DFT results

crystal, space group, system, functional, remark, result
MgZnS2, Pmc21, electrons, HSE06 + spin-orbit coupling, -, Seebeck coefficient at 300 K (doping 1e+18 per cm³) -310 μV/K; Seebeck coefficient at 300 K (doping 1e+19 per cm³) -133 μV/K; Seebeck coefficient at 300 K (doping 1e+20 per cm³) -35 μV/K
rhombohedral Zr3Al4C6, R-3m, free holes, r2SCAN + spin-orbit coupling, "The undoped crystal's own electrons and holes change the coefficient by 10 μV/K or more up to 10²¹ per cm³ at 300 K, up to 10²¹ at 600 K and up to 10²¹ at 900 K, and the second set's often at heavier doping and lower temperature too. Those values hang on the overlap, and on giving electrons and holes the same relaxation time. r2SCAN can close a real gap. HSE06 gives these bands no gap", Seebeck coefficient at 300 K (doping 1e+18 per cm³) 2 μV/K; Seebeck coefficient at 300 K (doping 1e+19 per cm³) 2 μV/K; Seebeck coefficient at 300 K (doping 1e+20 per cm³) 3 μV/K; Seebeck coefficient at 300 K (doping 1e+21 per cm³) 5 μV/K
tetragonal Ga2Se5, I4/m, free holes, HSE06 + spin-orbit coupling, -, Seebeck coefficient at 300 K (doping 1e+18 per cm³) 663 μV/K; Seebeck coefficient at 300 K (doping 1e+19 per cm³) 465 μV/K; Seebeck coefficient at 300 K (doping 1e+20 per cm³) 271 μV/K; Seebeck coefficient at 300 K (doping 1e+21 per cm³) 92 μV/K
cubic Ca6GeO8, Fm-3m, conduction electrons, r2SCAN + spin-orbit coupling, -, Seebeck coefficient at 300 K (doping 1e+18 per cm³) -383 μV/K; Seebeck coefficient at 300 K (doping 1e+19 per cm³) -194 μV/K; Seebeck coefficient at 300 K (doping 1e+20 per cm³) -59 μV/K
triclinic K2Zn(H2P2O7)2·2H2O, P-1, conduction electrons, r2SCAN + spin-orbit coupling, -, Seebeck coefficient at 300 K (doping 1e+18 per cm³) -409 μV/K; Seebeck coefficient at 300 K (doping 1e+19 per cm³) -218 μV/K; Seebeck coefficient at 300 K (doping 1e+20 per cm³) -71 μV/K
cubic Zn4B6O12Te, I-43m, conduction electrons, HSE06 + spin-orbit coupling, -, Seebeck coefficient at 300 K (doping 1e+18 per cm³) -387 μV/K; Seebeck coefficient at 300 K (doping 1e+19 per cm³) -198 μV/K; Seebeck coefficient at 300 K (doping 1e+20 per cm³) -61 μV/K
cubic Ca2RuH6, Fm-3m, free holes, r2SCAN + spin-orbit coupling, "The holes are so heavy that they may hop rather than move in bands, which the calculation assumes", Seebeck coefficient at 300 K (doping 1e+18 per cm³) 847 μV/K; Seebeck coefficient at 300 K (doping 1e+19 per cm³) 649 μV/K; Seebeck coefficient at 300 K (doping 1e+20 per cm³) 450 μV/K; Seebeck coefficient at 300 K (doping 1e+21 per cm³) 250 μV/K
Ca2Zn2P3, C2/m, electrons, HSE06 + spin-orbit coupling, -, Seebeck coefficient at 300 K (doping 1e+18 per cm³) -512 μV/K; Seebeck coefficient at 300 K (doping 1e+19 per cm³) -316 μV/K; Seebeck coefficient at 300 K (doping 1e+20 per cm³) -131 μV/K
Ag2HgGeTe4, I-4, holes, HSE06 + spin-orbit coupling, -, Seebeck coefficient at 300 K (doping 1e+18 per cm³) 432 μV/K; Seebeck coefficient at 300 K (doping 1e+19 per cm³) 241 μV/K; Seebeck coefficient at 300 K (doping 1e+20 per cm³) 94 μV/K; Seebeck coefficient at 300 K (doping 1e+21 per cm³) 29 μV/K
monoclinic Zr3Ni2Pd2Sb4, Pm, conduction electrons, r2SCAN + spin-orbit coupling, "The undoped crystal's own electrons and holes change the coefficient by 10 μV/K or more up to 10²¹ per cm³ at 300 K, up to 10²¹ at 600 K and up to 10²¹ at 900 K, and the second set's often at heavier doping and lower temperature too. Those values hang on the overlap, and on giving electrons and holes the same relaxation time. HSE06 gives these bands no gap", Seebeck coefficient at 300 K (doping 1e+18 per cm³) -23 μV/K; Seebeck coefficient at 300 K (doping 1e+19 per cm³) -23 μV/K; Seebeck coefficient at 300 K (doping 1e+20 per cm³) -24 μV/K; Seebeck coefficient at 300 K (doping 1e+21 per cm³) -26 μV/K
trigonal La6Ge3S14, P3, free holes, r2SCAN + spin-orbit coupling, -, Seebeck coefficient at 300 K (doping 1e+18 per cm³) 617 μV/K; Seebeck coefficient at 300 K (doping 1e+19 per cm³) 418 μV/K; Seebeck coefficient at 300 K (doping 1e+20 per cm³) 220 μV/K; Seebeck coefficient at 300 K (doping 1e+21 per cm³) 19 μV/K
triclinic RbAlAs2O7, P-1, free holes, HSE06 + spin-orbit coupling, "The holes are so heavy that they may hop rather than move in bands, which the calculation assumes", Seebeck coefficient at 300 K (doping 1e+18 per cm³) 720 μV/K; Seebeck coefficient at 300 K (doping 1e+19 per cm³) 522 μV/K; Seebeck coefficient at 300 K (doping 1e+20 per cm³) 324 μV/K; Seebeck coefficient at 300 K (doping 1e+21 per cm³) 130 μV/K